First-principles data

Within r²SCAN, ordered BaCu3Ga0.5Al0.5 (R-3m, No. 166) is found to have a barium electric field gradient (V_zz) of -6.67 ×10²¹ V/m², an EFG asymmetry parameter η at the Ba site of 0.00, an absolute value of eQV_zz/h at the barium nucleus of 38.1 MHz, a highest nuclear quadrupole resonance frequency of barium of 19.0 MHz, a copper electric field gradient (V_zz) of -2.96 ×10²¹ V/m² and an EFG asymmetry parameter η at the Cu site of 0.89.